compound & symmetry & experiment & theory & remark & result \\
\hline
Cu$_{2}$GeO$_{3}$ & Cmc2$_{1}$ & - & r2SCAN+U & - & theoretical density 5.03 g cm⁻³; signed distance to the hull of all other phases (positive above) 107 meV per atom \\
Ag$_{2}$CdSnSe$_{2}$Te$_{2}$ & Ama2 & - & DFT (r2SCAN) & - & theoretical density 5.712 g cm⁻³; mean nearest-neighbour (NN) spacing 2.678 angstrom; a-axis length 8.860 angstrom; unit cell dimension b 8.891 angstrom; unit cell dimension c 12.69 angstrom \\
V3O7 & P21/m & V3O7 (C2/c): density 3.58 g/cm³ & r2SCAN+U+rVV10 & - & theoretical density 3.22 g cm⁻³; signed distance to the hull of all other phases (positive above) 49 meV per atom; DOS(E$_{F}$) 0.12 per eV per atom \\
La$_{3}$NTe$_{3}$ & Pnma & - & DFT (r2SCAN) & - & theoretical density 6.05 g cm⁻³; signed distance to the hull of all other phases (positive above) 32 meV per atom; cohesion energy 5.21 eV atom⁻¹ \\
83.7SnO$_{2}$·16.3Al$_{2}$O$_{3}$ glass & - & - & r2SCAN+rVV10 & a learned potential made the glass & density (d) 5.868 g cm⁻³; E-modulus 135.369 GPa; ⟨CN_cation⟩ 5.559; average bond length 2.010 angstrom; formation energy per atom (E$_{form}$) -2.090 eV atom⁻¹ \\
Fe$_{65}$Ni$_{19}$B$_{16}$ glass & - & - & DFT (r2SCAN) & a learned potential made the glass & mass per unit volume 7.64 g cm⁻³ \\
amorphous Sb36Ge28S19Te17 & - & - & r2SCAN+rVV10 & a learned potential made the glass & density (d) 5.224 g cm⁻³; E-modulus 31.474 GPa; average number of nearest neighbors per atom 2.987; average bond length 2.646 angstrom; formation energy per atom (E$_{form}$) 0.006 eV atom⁻¹ \\
Y$_{2}$HfN$_{3}$ & R$\bar{3}$m & - & DFT (r2SCAN) & - & theoretical density 8.21 g cm⁻³; signed distance to the hull of all other phases (positive above) 34 meV per atom; cohesion energy 6.77 eV atom⁻¹; DOS(E$_{F}$) 0.16 per eV per atom \\
Ba$_{2}$Pt$_{3}$AgBi$_{4}$ & P$\bar{4}$m2 & - & r2SCAN+rVV10 & - & theoretical density 11.3 g cm⁻³ \\
Ge$_{8}$Si$_{36}$Se$_{56}$ glass & - & - & r2SCAN+rVV10 & a learned potential made the glass & mass per unit volume 3.46 g cm⁻³ \\
Fe$_{4}$Pt$_{5}$ & I4/mmm & - & DFT (r2SCAN) & - & theoretical density 15.57 g cm⁻³; signed distance to the hull of all other phases (positive above) 83 meV per atom; cohesion energy 5.48 eV atom⁻¹; DOS(E$_{F}$) 0.77 per eV per atom \\
45.2Al$_{2}$O$_{3}$·28.7Y$_{2}$O$_{3}$·26.1HfO$_{2}$ glass & - & - & r2SCAN+rVV10 & a learned potential made the glass & density (d) 4.835 g cm⁻³; E-modulus 122 GPa; ⟨CN_cation⟩ 5.34; average bond length 2.051 angstrom; formation energy per atom (E$_{form}$) -3.52 eV atom⁻¹ \\
Ca$_{2}$FeH$_{6}$ & Fm$\bar{3}$m & - & DFT (r2SCAN) & - & theoretical density 2.77 g cm⁻³; cohesion energy 3.15 eV atom⁻¹ \\
Pd12Cu6Sb & R-3 & - & r2SCAN+rVV10 & - & theoretical density 11.10 g cm⁻³; signed distance to the hull of all other phases (positive above) 33 meV per atom; cohesion energy 4.41 eV atom⁻¹; DOS(E$_{F}$) 0.60 per eV per atom \\
rocksalt VN & - & density 6.1 g/cm³ (300 K) & DFT (r2SCAN) & - & theoretical density 6.05 g cm⁻³ \\
Ge$_{2}$ScSbSe$_{5}$ & R3m & - & rVV10 & - & theoretical density 4.985 g cm⁻³; mean nearest-neighbour (NN) spacing 2.711 angstrom; a-axis length 3.979 angstrom; unit cell dimension c 51.52 angstrom; average Sc-site bond length (6 nearest neighbors) 2.765 angstrom \\